Simulation summary

- Sb2SiO5 [C2/c]: HSE magnetic moment per formula unit 0.00 μB
- LaBi(PO₄)₂ [No. 119]: r²SCAN net magnetic moment 0.00 μB per formula unit
- AuTl₅Bi₂ [No. 15]: r²SCAN magnetic moment per formula unit 0.00 μB
- PaCl₄F [No. 2]: r2SCAN+rVV10 net magnetic moment 0.00 μB/formula unit
- D03 Mn₃Si: GGA-PBEsol (remark: doubtful) magnetic moment 1.09 μB per formula unit
- Pb₂GeS₄ [No. 72]: r²SCAN magnetic moment 0.00 μB per formula unit
- CrCoPt₂ [No. 123]: PBEsol+SOC (remark: doubtful) magnetic moment 1.17 μB/formula unit
- VNi₂Te₆ [No. 12]: r2SCAN+rVV10 (remark: another spin order may be lower) magnetic moment 1.91 μB per formula unit
- CaO₂ [No. 71]: r²SCAN total magnetic moment 0.00 μB/formula unit
- LiSrLaAs₂ [No. 186]: r2SCAN+rVV10 magnetic moment 0.00 μB per formula unit
- trirutile WV₂O₆: LDA+U (remark: other calculations of this phase find no net moment) magnetic moment 4.01 μB/formula unit
- Rb5PdPoO2 [P4/mmm]: r2SCAN+rVV10 net moment per formula unit 0.00 μB